Simulation summary

| formula | symmetry | functional | remark | result |
|---|---|---|---|---|
| H5As2PO10 | P-1 | r2SCAN+D3(BJ) | - | cell volume V 169.7 Å³; number of formula units Z 1 |
| Ni3TeSe | P21/m | r2SCAN+rVV10 | - | cell volume V (Z = 2) 156.7 Å³; volume per atom 15.67 Å³ |
| Ta3VO10 | Pm | PBE | - | cell volume V 191.1 Å³; number of atoms in the cell 14 |
| NbTa2Ge6 | C222 | LDA | - | cell volume V (Z = 2) 278.6 Å³ |
| perovskite-type Mn4C | Pm-3m | PBEsol | doubtful | cell volume V 51.51 Å³; number of atoms in the cell 5 |
| Zn2Cd2SSe3 | Pm | PBEsol | - | cell volume V (8 atoms) 194.1 Å³ |
| RbIn3Te4 | P4/mcc | r2SCAN+rVV10 | - | cell volume V (16 atoms) 542.6 Å³; volume per atom 33.91 Å³ |
| TaTiO4 | Cmmm | SevenNet-l3i5 (machine-learned potential) | - | cell volume V 137.6 Å³; number of atoms in the cell 12; volume per atom 11.47 Å³ |
| Ru2MoTi3 | Cmmm | r²SCAN | - | cell volume V (Z = 2) 177.6 Å³ |
| ZrTa5 | P2/m | r²SCAN | - | cell volume V 112.7 Å³; number of atoms in the cell 6; volume per atom 18.79 Å³ |
| HgS | Pnma | r2SCAN+D3(BJ) | - | cell volume V 197.6 Å³; number of atoms in the cell 8 |
| LiNa5SbAs | R3m | PBEsol | - | cell volume V (hexagonal axes) 618.1 Å³; number of formula units Z 3; volume per atom 25.75 Å³ |
| BiPdEu | P63mc | r²SCAN | - | cell volume V (Z = 2) 153.4 Å³ |
| AlAg7 | P4/mmm | r²SCAN | - | cell volume V 135.8 Å³; number of atoms in the cell 8; volume per atom 16.97 Å³ |
| AlIn2ScN4 | Cmmm | vdW-DF-cx | - | cell volume V 184.1 Å³; number of formula units Z 2; volume per atom 11.51 Å³ |
| chalcopyrite manganese silicon diphosphide | - | r2SCAN+rVV10 | - | cell volume V 310.2 Å³; number of atoms in the cell 16 |